When NiRuIr2 [P4/mmm] is calculated with r2SCAN, the nickel 3d occupation number per atom is 8.7, the occupied Ni 3d band center relative to the Fermi level is -2.12 eV, the ruthenium 4d occupation number per atom is 7.1, the occupied Ru 4d band center relative to the Fermi level is -3.46 eV, the iridium 5d occupation number per atom is 7.9 and the occupied Ir 5d band center relative to the Fermi level is -3.67 eV.

We ran r2SCAN on Hf2V3Fe [P63/mmc] and found that its hafnium 5d occupation number per atom is 3.2, its occupied Hf 5d band center relative to the Fermi level is -1.50 eV, its vanadium 3d occupation number per atom is 3.9, its occupied V 3d band center relative to the Fermi level is -1.35 eV, its iron 3d occupation number per atom is 6.8 and its occupied Fe 3d band center relative to the Fermi level is -2.22 eV.

When Y3Mn2C6 [P63/m] is calculated with r2SCAN, the yttrium 4d occupation number per atom is 1.9, the occupied Y 4d band center relative to the Fermi level is -3.80 eV, the manganese 3d occupation number per atom is 5.7, the occupied Mn 3d band center relative to the Fermi level is -2.71 eV, the carbon 2p occupation number per atom is 3.2 and the occupied C 2p band center relative to the Fermi level is -5.29 eV.

When Cs3AmF7 [Cm] is calculated with r2SCAN, the fluorine 2p occupation number per atom is 5.6 and the occupied F 2p band center relative to the valence band maximum is -2.47 eV.

When Ag5PSe6 [C2/m] is calculated with r2SCAN, the silver 4d occupation number per atom is 9.7, the occupied Ag 4d band center relative to the Fermi level is -4.18 eV, the phosphorus 3p occupation number per atom is 2.9, the selenium 4p occupation number per atom is 4.6 and the occupied Se 4p band center relative to the Fermi level is -3.27 eV.

We ran r2SCAN+U on Mn2NbV3O12 [Pm] and found that its manganese 3d occupation number per atom is 5.1, its occupied Mn 3d band center relative to the valence band maximum is -2.86 eV, its niobium 4d occupation number per atom is 2.6, its occupied Nb 4d band center relative to the valence band maximum is -4.99 eV, its vanadium 3d occupation number per atom is 2.9 and its occupied V 3d band center relative to the valence band maximum is -4.77 eV.

When LiCoFeO4 [Imma] is calculated with r2SCAN+U, the cobalt 3d occupation number per atom is 7.2, the occupied Co 3d band center relative to the valence band maximum is -2.05 eV, the iron 3d occupation number per atom is 5.8, the occupied Fe 3d band center relative to the valence band maximum is -4.04 eV, the oxygen 2p occupation number per atom is 5.0 and the occupied O 2p band center relative to the valence band maximum is -3.37 eV.

We ran r2SCAN on Ti2Mn4Ge3C3 [C2/c] and found that its titanium 3d occupation number per atom is 2.9, its occupied Ti 3d band center relative to the Fermi level is -2.99 eV, its manganese 3d occupation number per atom is 5.6, its occupied Mn 3d band center relative to the Fermi level is -2.96 eV, its germanium 4s occupation number per atom is 1.5 and its occupied Ge 4s band center relative to the Fermi level is -8.98 eV.

We ran r2SCAN on Fe3Pd6Al [P21/m] and found that its iron 3d occupation number per atom is 6.5, its occupied Fe 3d band center relative to the Fermi level is -3.52 eV, its palladium 4d occupation number per atom is 9.3, its occupied Pd 4d band center relative to the Fermi level is -3.34 eV, its aluminum 3p occupation number per atom is 2.1 and its occupied Al 3p band center relative to the Fermi level is -3.99 eV.

When La3GaN [Imma] is calculated with r2SCAN+rVV10, the gallium 4p occupation number per atom is 2.3, the occupied Ga 4p band center relative to the Fermi level is -1.14 eV, the nitrogen 2p occupation number per atom is 3.9 and the occupied N 2p band center relative to the Fermi level is -3.11 eV.

When CsThTe2Br [P21/m] is calculated with r2SCAN+rVV10, the cesium 5p occupation number per atom is 6.0, the occupied Cs 5p band center relative to the valence band maximum is -7.99 eV, the thorium 6d occupation number per atom is 2.3, the thorium 5f occupation number per atom is 0.6, the occupied Th 5f band center relative to the valence band maximum is -0.93 eV and the tellurium 5s occupation number per atom is 1.7.

When Sr2CaP2 [Cmc21] is calculated with r2SCAN+rVV10, the phosphorus 3p occupation number per atom is 5.0 and the occupied P 3p band center relative to the valence band maximum is -0.96 eV.

We ran r2SCAN on Tb2Mn3Cu9P7 [P-6] and found that its terbium 5d occupation number per atom is 2.4, its manganese 3d occupation number per atom is 5.6, its occupied Mn 3d band center relative to the Fermi level is -3.56 eV, its copper 3d occupation number per atom is 9.7, its occupied Cu 3d band center relative to the Fermi level is -3.98 eV and its phosphorus 3p occupation number per atom is 4.3.

We ran r2SCAN+rVV10 on C12H13CdI2N5 [P-1] and found that its cadmium 4d occupation number per atom is 10, its occupied Cd 4d band center relative to the valence band maximum is -7.37 eV, its carbon 2p occupation number per atom is 2.8, its occupied C 2p band center relative to the valence band maximum is -5.37 eV, its nitrogen 2p occupation number per atom is 3.2 and its occupied N 2p band center relative to the valence band maximum is -5.47 eV.

We ran r2SCAN+U on MnV(P2O7)2 [P1] and found that its oxygen 2p occupation number per atom is 5.0 and its occupied O 2p band center relative to the valence band maximum is -3.78 eV.

When Ba2AuZn3 [Fmmm] is calculated with r2SCAN, the barium 5p occupation number per atom is 6.0, the occupied Ba 5p band center relative to the Fermi level is -14.00 eV, the gold 5d occupation number per atom is 9.8, the occupied Au 5d band center relative to the Fermi level is -4.65 eV, the zinc 3d occupation number per atom is 10 and the occupied Zn 3d band center relative to the Fermi level is -7.47 eV.

When CaBi2RuO8 [P2/m] is calculated with r2SCAN, the bismuth 6s occupation number per atom is 1.2, the occupied Bi 6s band center relative to the Fermi level is -9.89 eV, the bismuth 6p occupation number per atom is 1.1, the occupied Bi 6p band center relative to the Fermi level is -5.24 eV, the ruthenium 4d occupation number per atom is 5.6 and the occupied Ru 4d band center relative to the Fermi level is -4.37 eV.

When UReB3 [P63/mmc] is calculated with r2SCAN, the uranium 6d occupation number per atom is 2.8, the occupied U 6d band center relative to the Fermi level is -4.49 eV, the uranium 5f occupation number per atom is 2.8, the occupied U 5f band center relative to the Fermi level is -1.33 eV, the rhenium 5d occupation number per atom is 5.6 and the occupied Re 5d band center relative to the Fermi level is -3.68 eV.

When CsCeSeF2 [Cmcm] is calculated with r2SCAN+rVV10, the cesium 5p occupation number per atom is 5.9, the occupied Cs 5p band center relative to the Fermi level is -8.68 eV, the cerium 5d occupation number per atom is 1.2, the occupied Ce 5d band center relative to the Fermi level is -4.22 eV, the cerium 4f occupation number per atom is 1.2 and the occupied Ce 4f band center relative to the Fermi level is -0.48 eV.

We ran r2SCAN+rVV10 on C8H8O4F2 [P-1] and found that its fluorine 2p occupation number per atom is 5.2 and its occupied F 2p band center relative to the valence band maximum is -6.04 eV.

We ran r2SCAN+rVV10 on C16H16BrF3O2 [P21] and found that its bromine 4p occupation number per atom is 5.0, its occupied Br 4p band center relative to the valence band maximum is -2.38 eV, its fluorine 2p occupation number per atom is 5.2 and its occupied F 2p band center relative to the valence band maximum is -6.33 eV.

When Hf4CuInN2 [P-6m2] is calculated with r2SCAN, the hafnium 5d occupation number per atom is 2.8, the occupied Hf 5d band center relative to the Fermi level is -2.79 eV, the copper 3d occupation number per atom is 9.6, the occupied Cu 3d band center relative to the Fermi level is -3.07 eV, the indium 5s occupation number per atom is 1.1 and the occupied In 5s band center relative to the Fermi level is -5.81 eV.

When Ba8IrPd3 [C222] is calculated with r2SCAN, the barium 5p occupation number per atom is 6.0, the occupied Ba 5p band center relative to the Fermi level is -14.06 eV, the iridium 5d occupation number per atom is 8.9, the occupied Ir 5d band center relative to the Fermi level is -1.76 eV, the palladium 4d occupation number per atom is 9.7 and the occupied Pd 4d band center relative to the Fermi level is -2.70 eV.

When Hg4BeSe5 [I-4] is calculated with r2SCAN+rVV10, the mercury 5d occupation number per atom is 10, the occupied Hg 5d band center relative to the valence band maximum is -6.60 eV, the selenium 4p occupation number per atom is 4.8 and the occupied Se 4p band center relative to the valence band maximum is -2.60 eV.

When LiAuS [Fddd] is calculated with r2SCAN, the gold 5d occupation number per atom is 9.6, the occupied Au 5d band center relative to the valence band maximum is -3.18 eV, the sulfur 3p occupation number per atom is 5.0 and the occupied S 3p band center relative to the valence band maximum is -3.08 eV.

We ran r2SCAN on LaCePd6 [P4/mmm] and found that its cerium 4f occupation number per atom is 1.0, its occupied Ce 4f band center relative to the Fermi level is -1.36 eV, its palladium 4d occupation number per atom is 9.2 and its occupied Pd 4d band center relative to the Fermi level is -3.03 eV.

We ran r2SCAN on Sc6CoGa2 [P-62m] and found that its scandium 3d occupation number per atom is 1.8, its occupied Sc 3d band center relative to the Fermi level is -1.26 eV, its cobalt 3d occupation number per atom is 7.9, its occupied Co 3d band center relative to the Fermi level is -1.84 eV, its gallium 4s occupation number per atom is 1.3 and its occupied Ga 4s band center relative to the Fermi level is -6.20 eV.

We ran r2SCAN on Ti3Mn4Si4 [Immm] and found that its titanium 3d occupation number per atom is 3.0, its occupied Ti 3d band center relative to the Fermi level is -1.98 eV, its manganese 3d occupation number per atom is 5.9, its occupied Mn 3d band center relative to the Fermi level is -2.28 eV, its silicon 3p occupation number per atom is 3.2 and its occupied Si 3p band center relative to the Fermi level is -3.64 eV.

When Ca5ZnGa4 [P4/mmm] is calculated with r2SCAN, the zinc 3d occupation number per atom is 10, the occupied Zn 3d band center relative to the Fermi level is -7.23 eV, the gallium 4s occupation number per atom is 1.6, the occupied Ga 4s band center relative to the Fermi level is -5.84 eV, the gallium 4p occupation number per atom is 2.7 and the occupied Ga 4p band center relative to the Fermi level is -1.44 eV.

When FrV2S4 [Pnnm] is calculated with r2SCAN, the vanadium 3d occupation number per atom is 3.8, the occupied V 3d band center relative to the valence band maximum is -2.39 eV, the sulfur 3p occupation number per atom is 4.6 and the occupied S 3p band center relative to the valence band maximum is -3.41 eV.

When Mg2Ag5Al3 [C2/m] is calculated with r2SCAN, the silver 4d occupation number per atom is 9.8, the occupied Ag 4d band center relative to the Fermi level is -5.63 eV, the aluminum 3p occupation number per atom is 2.8 and the occupied Al 3p band center relative to the Fermi level is -3.41 eV.

When SrCu2In4 [Pnma] is calculated with r2SCAN, the copper 3d occupation number per atom is 9.7, the occupied Cu 3d band center relative to the Fermi level is -3.20 eV, the indium 5s occupation number per atom is 1.3, the occupied In 5s band center relative to the Fermi level is -5.42 eV, the indium 5p occupation number per atom is 2.3 and the occupied In 5p band center relative to the Fermi level is -2.93 eV.